Simulation summary

At the DFT (r2SCAN) level, La4 O12 Zr3 [P-1] (at 300 K) shows a cutoff frequency for 50% of the phonon heat transport of 55 cm^-1 and a cutoff frequency for 90% of the phonon heat transport of 156 cm^-1.
At the DFT (r2SCAN) level, alpha-quartz GeO2 [P3121] (at 300 K) shows a cutoff frequency for 50% of the phonon heat transport of 60 cm^-1 and a cutoff frequency for 90% of the phonon heat transport of 181 cm^-1.